{"compound": "YScCTe", "space_group": "P6̄m2, hexagonal", "method": "r²SCAN", "unit-cell volume (8 atoms) [Å³]": 162.9}
{"compound": "intermetallic Pt₃Cu₄Zn", "space_group": "P6₃/mmc, hexagonal", "method": "r²SCAN", "unit cell volume [Å³]": 214.2, "number of atoms in the cell": 16, "volume per atom [Å³]": 13.39}
{"compound": "Sc2Zn", "space_group": "P63/mmc", "method": "r²SCAN", "conventional cell volume [Å³]": 122.2, "number of atoms in the cell": 6}
{"compound": "Pb₇HgTe₈ (lead mercury telluride)", "space_group": "Pmmm, orthorhombic", "method": "HSE06", "volume of the conventional unit cell (Z = 1) [Å³]": 540.9}
{"compound": "PbS₂ (lead sulfide)", "space_group": "P4₂/nmc, tetragonal", "method": "PBE+D3(BJ)", "unit cell volume [Å³]": 154.7, "number of formula units Z": 2}
{"compound": "TaRuCo2", "space_group": "P4/mmm", "method": "MACE-MPA-0 (machine-learned potential)", "unit-cell volume [Å³]": 52.36, "number of formula units Z": 1}
{"compound": "scheelite-type NaO₄I", "method": "PBE", "cell volume [Å³]": 360.4, "number of atoms in the cell": 24}
{"compound": "KInBr₄ (potassium indium bromide)", "space_group": "Pnna, orthorhombic", "method": "r²SCANh", "volume of the conventional unit cell [Å³]": 873.6, "number of atoms in the cell": 24}
{"compound": "KScSn2O6", "space_group": "P4/mmm", "method": "PBEsol", "volume of the conventional unit cell (Z = 1) [Å³]": 127.5}
{"compound": "Sr2Pt2Ga", "space_group": "Immm", "method": "r²SCAN", "unit cell volume [Å³]": 237.1, "number of formula units Z": 2}
{"compound": "intermetallic SmCo₂Be₂", "space_group": "I4/mmm, tetragonal", "method": "r²SCAN", "cell volume V (10 atoms) [Å³]": 136.4}
{"compound": "ZrPt₂S₂Se₄", "space_group": "P3m1, trigonal", "method": "rev-vdW-DF2", "unit-cell volume (Z = 1) [Å³]": 192.3, "volume per atom [Å³]": 21.37}
{"compound": "Cs₂HfBr₂I₄", "space_group": "C2/m, monoclinic", "method": "r²SCAN", "volume of the unit cell (Z = 2) [Å³]": 775.4}
{"compound": "intermetallic TiTa₄Ru₅", "space_group": "P4/mmm, tetragonal", "method": "vdW-DF2", "conventional cell volume [Å³]": 166.7, "number of formula units Z": 1}
{"compound": "intermetallic Ru₅Pt₄", "space_group": "I4/mmm, tetragonal", "method": "HSE06", "unit cell volume (18 atoms) [Å³]": 252.3, "volume per atom [Å³]": 14.02}
{"compound": "HfZr₂Se₆ (hafnium zirconium selenide)", "space_group": "P3̄m1, trigonal", "method": "r²SCAN", "volume of the unit cell [Å³]": 211.8, "number of atoms in the cell": 9}
{"compound": "ordered Sc₀.₅Ga₀.₅N", "space_group": "Pmn2₁, orthorhombic", "method": "LDA", "volume of the conventional unit cell [Å³]": 99.42, "number of atoms in the cell": 8}
{"compound": "ordered Ti₀.₆Zr₀.₄S₀.₂Se₁.₈", "space_group": "P3m1, trigonal", "method": "rev-vdW-DF2", "volume of the conventional unit cell (15 atoms) [Å³]": 337.9, "volume per atom [Å³]": 22.53}
{"compound": "Mg₂BrCl₃", "space_group": "Pm, monoclinic", "method": "PBE+D3(BJ)", "unit-cell volume [Å³]": 139.4, "number of formula units Z": 1}
{"compound": "InAsSe", "space_group": "C2/m, monoclinic", "method": "r²SCAN+rVV10", "unit cell volume [Å³]": 320.9, "number of atoms in the cell": 12}
{"compound": "LuAgV₂O₇ (lutetium silver vanadium oxide)", "space_group": "C2, monoclinic", "method": "HSE06", "volume of the unit cell [Å³]": 324.5, "number of formula units Z": 2, "volume per atom [Å³]": 14.75}
{"compound": "intermetallic Ti₃Nb₂Al₂", "space_group": "R3̄m, rhombohedral", "method": "PBEsol", "unit cell volume (hexagonal axes, 21 atoms) [Å³]": 347.7, "volume per atom [Å³]": 16.56}
{"compound": "Ba₇GaBi₂O₂ (barium gallium bismuth oxide)", "space_group": "I4/mmm, tetragonal", "method": "MACE-MPA-0 (machine-learned potential)", "unit cell volume [Å³]": 860.7, "number of atoms in the cell": 24}
{"compound": "LaAlHfO₅ (lanthanum aluminum hafnium oxide)", "space_group": "C2/c, monoclinic", "method": "MACE-MPA-0 (machine-learned potential)", "unit cell volume (32 atoms) [Å³]": 430.0}